{"formula": "Mg1 O3 Zn2", "sg": "I4/mmm", "case": "(001) plane strained biaxially by +1.5%", "xc": "r2SCAN meta-GGA", "strain energy [meV atom⁻¹]": 3.364, "mean in-plane normal stress in the tension-positive convention [GPa]": 3.639}
{"formula": "Ag1 Cu1 S1 Si1 Te3 Zn1", "sg": "P1", "case": "(001) plane strained biaxially by +1.6%", "xc": "MACE-MPA-0 (machine-learned potential)", "strain energy [meV atom⁻¹]": 1.933, "mean in-plane normal stress in the tension-positive convention [GPa]": 0.711}
{"formula": "Ga1 In3 Sc4 Sr4", "sg": "I4mm", "case": "uniaxial strain ∥ [110]: +2%, transverse dimensions constant", "xc": "HISS", "strain energy [meV atom⁻¹]": 3.321, "uniaxial stress σ (positive in tension) [GPa]": 1.657}
{"formula": "Cs1 K1 Na1 Sb1", "sg": "P-3m1", "case": "uniaxial strain ∥ [11-20]: -4.5%, transverse dimensions constant", "xc": "PET-OMat-S (machine-learned potential)", "strain energy [meV atom⁻¹]": 7.432, "uniaxial stress σ (positive in tension) [GPa]": -1.298}
{"formula": "C8H20Cu2I2N4S4", "sg": "P-1", "case": "under biaxial strain of +1.5% in the (010) plane, other dimensions fixed", "xc": "rVV10", "remark": "doubtful: the cell isn't fully relaxed", "strain energy [meV atom⁻¹]": 0.517, "mean in-plane normal stress in the tension-positive convention [GPa]": 0.431}
{"formula": "Co2 Mn1 Pt8", "sg": "C2/m", "case": "(100) plane strained biaxially by -3%", "xc": "PET-OMat-S (machine-learned potential)", "strain energy [meV atom⁻¹]": 22.31, "mean in-plane normal stress in the tension-positive convention [GPa]": -8.509}
{"formula": "As2 B3 Sb1", "sg": "Imm2", "case": "(010) plane strained biaxially by -1.2%", "xc": "r2SCAN meta-GGA", "strain energy [meV atom⁻¹]": 4.564, "mean in-plane normal stress in the tension-positive convention [GPa]": -4.045}
{"formula": "Pb6 S2 Se1 Te3", "sg": "C2/m", "case": "(001) plane strained biaxially by +1.5%", "xc": "SevenNet-0 (machine-learned potential)", "strain energy [meV atom⁻¹]": 2.141, "mean in-plane normal stress in the tension-positive convention [GPa]": 0.740}